DFT results

Compound & System & Theory & gap in the paramagnetic DMFT spectral function [eV] & DMFT mass enhancement & Largest PM-state long-lived site magnetic moment along one axis calculated with DMFT [μ_B] & Largest single-axis instantaneous local moment from dynamical mean-field theory [μ_B] \\
\hline
C14 Mo$_2$Co$_3$Si & double counting: fixed, bands: r2scan, kelvin: 600 & r²SCAN+DMFT at 600 K with a fixed double counting, paramagnetic & 0.0 & 1.30 & 0.20 & 1.76 \\